DFT results

spinel ZnSc2Se4, temperature: 600, carriers: electrons, doping: 19 by r²SCAN → AMSET electron mobility along the second-best axis at 600 K 48 cm²/Vs, fraction of electron scattering due to polar phonons in the pure crystal at 600 K 100 %, 1/τ_POP (electrons, pure crystal, 600 K) 122.6 per ps, μn from AMSET at 600 K and 10¹⁹ electrons/cm³ 41 cm²/Vs, electron conductivity σn at 600 K (10¹⁹ electrons/cm³, AMSET) 65 S/cm, peak n-type thermoelectric power factor S²σ at 600 K along the most favorable axis, from AMSET 3.7 μW/(cm K²)